Formula  Space group  System  Functional  Result
Hf0.5Zr0.5O2  Pbca, no. 61  randomly mixed alloy  r²SCAN  mixing energy 0.4 meV/atom; interaction parameter 0.005 eV per shared site; density 8.27 g/cm³; volume above Vegard's law 0.0 %
In0.25Ga0.75Se  P-6m2, no. 187  randomly mixed alloy  r2SCAN+rVV10  mixing energy 10.3 meV/atom; interaction parameter 0.110 eV per shared site; density 5.15 g/cm³; volume above Vegard's law 0.3 %
Bi1.5V0.5Te3  R-3m, no. 166  randomly mixed alloy  r2SCAN+rVV10  mixing energy 16.4 meV/atom; interaction parameter 0.219 eV per shared site; net spin moment 0.20 μB/atom; density 7.33 g/cm³; volume above Vegard's law 0.8 %
Zr0.5Hf1.5Si  I4/mcm, no. 140  randomly mixed alloy  r²SCAN  mixing energy 2.6 meV/atom; interaction parameter 0.021 eV per shared site; density 10.08 g/cm³; volume above Vegard's law 0.0 %
LaCu0.75Pt0.25Ge2  Cmcm  random alloy  r²SCAN  mixing energy 3.9 meV/atom; interaction parameter 0.084 eV per shared site; density 7.75 g/cm³; volume above Vegard's law 0.0 %
CdSn0.25Si0.75As2  I-42d, no. 122  randomly mixed alloy  r2SCAN+rVV10  mixing energy 8.5 meV/atom; interaction parameter 0.181 eV per shared site; density 5.26 g/cm³; volume above Vegard's law 0.0 %
Y0.238Hf0.762NiAl  P-62m, no. 189  randomly mixed alloy  r²SCAN  mixing energy 11.0 meV/atom; interaction parameter 0.183 eV per shared site; density 8.41 g/cm³; volume above Vegard's law -0.3 %